{"formula": "CaTl5PbH", "sg": "P4/nmm", "xc": "r2SCAN+rVV10", "atomic volume [A^3/atom]": 26.2}